{"formula": "V5Mo2Cr2", "sg": "P-1", "xc": "r2SCAN", "distance to the convex hull [meV atom⁻¹]": 75, "cohesive energy per atom [eV/atom]": 4.62, "total DOS at the Fermi energy [per eV per atom]": 1.05, "bare Sommerfeld coefficient [mJ/(mol K²)]": 22.23, "density ρ [g/cm^3]": 7.53}